Simulation summary

Crystal  Symmetry  Functional  Result
HfZrSnC  P$\bar{3}$m1  DFT (r2SCAN)  volume of the unit cell (Z = 2) 141.5 Å³; volume per atom 17.69 Å³
ZrTiO$_4$  Pmc2$_1$  DFT (LDA)  unit-cell volume 149.1 Å³; number of atoms in the cell 12; volume per atom 12.43 Å³
LaCoInO$_5$  P2$_1$/c  r2SCAN+U  unit cell volume (32 atoms) 440.0 Å³
NbNiAs$_2$  Pnma  DFT (r2SCAN)  volume of the unit cell 246.9 Å³; number of atoms in the cell 16
NiAs-type MgS  -  DFT (r2SCAN)  volume of the unit cell (4 atoms) 70.76 Å³
Ge$_3$OF$_4$  P2$_1$3  r2SCAN+rVV10  unit cell volume 485.1 Å³; number of atoms in the cell 32
NaZnMoO$_4$(OH)  P2$_1$2$_1$2$_1$  r2SCAN+rVV10  conventional cell volume (36 atoms) 429.8 Å³; volume per atom 11.94 Å³
KNi$_2$O$_4$  P2$_1$/m  r2SCAN+rVV10  unit cell volume 171.6 Å³; number of atoms in the cell 14
ScZrV2O6  R3  DFT (r2SCAN)  conventional cell volume (hexagonal axes) 339.3 Å³; number of atoms in the cell 30; volume per atom 11.31 Å³
Pt$_3$Cu$_4$Sn  C2/m  DFT (r2SCAN)  cell volume (16 atoms) 225.9 Å³
TiTaNb  P3m1  DFT (r2SCAN)  volume of the conventional unit cell 53.10 Å³; number of atoms in the cell 3
WC-type WN  -  DFT (r2SCAN)  unit-cell volume (Z = 1) 20.36 Å³